compound; symmetry; functional; remark; net moment per formula unit [μB]
BaPa2O6; No. 62; r2SCANh; -; 0.00
Ta4Nb3Pt; No. 123; r²SCAN; -; 0.00
Fe5Co3; No. 139; HSE06; -; 19.49
MnAlBO5; No. 2; r2SCAN+U; -; 0.00
CsTlBi2S4; No. 10; r2SCAN+rVV10; -; 0.00
MnRhTe; No. 216; r²SCAN; -; 4.12
Na4Ni5O10; No. 2; r2SCAN+U+rVV10; the magnetic order is undecided; 0.00
Hf2ZrBe4H; No. 44; r²SCAN; -; 0.00
Y6In3O; No. 36; r²SCAN; -; 0.00
Li5AlF8; No. 26; r²SCAN; -; 0.00
fct CoPt; -; GGA-PBE; -; 2.29
ZnAl3SiN5; Cm; r²SCAN; -; 0.00